When barium ruthenium oxide (Ba₅Ru₂O₁₀) [C222₁] is calculated with r2SCAN, the net magnetic moment is 0.00 μB/formula unit.

We ran HSE06 on nickel vanadium oxide (NiVO₄) [C2/c] and found that its net magnetic moment is 0.00 μB/formula unit.

When As₄Nb₃Te₄V [C2] is calculated with PBEsol (remark: another spin order may be lower), the net magnetic moment is 1.04 μB/formula unit.

We ran r2SCAN on rubidium zinc aluminum fluoride (Rb₂ZnAlF₇) [Imma] and found that its net magnetic moment is 0.00 μB/formula unit.

We ran PBE on CCr₃N₄Ta₂ [P3m1] (remark: another spin order may be lower) and found that its net magnetic moment is 0.70 μB/formula unit.

When Li4CuCo5O12 [C2] is calculated with r²SCAN+U, the net magnetic moment is 0.00 μB/formula unit.

When sodium neodymium sulfide (NaNdS₂) [R3̄m] is calculated with HSE06 (remark: other calculations of this phase find no net moment), the net magnetic moment is 3.0 μB/formula unit.

When MnCoBiSb3 [Pm] is calculated with PBE (remark: another spin order may be lower), the net magnetic moment is 2.17 μB/formula unit.